Calculated properties

NaDyNiWO6 (P21, no. 4) was studied in r2SCAN+U, where its Neel temperature without 4f moments equals 12 K, its mean field temperature without 4f moments equals 17 K, its Curie Weiss temperature without 4f moments equals -20 K, its magnon bandwidth equals 5.3 meV, its fastest magnon speed equals 3.6 km/s and its slowest magnon speed equals 2.3 km/s.
Within DFT-r2SCAN, PrCu3Fe4O12 (Im-3, no. 204) is found to have a Neel temperature without 4f moments of 572 K, a mean field temperature without 4f moments of 797 K, a Curie Weiss temperature without 4f moments of -829 K, a magnon bandwidth of 94 meV and a fastest magnon speed of 30 km/s.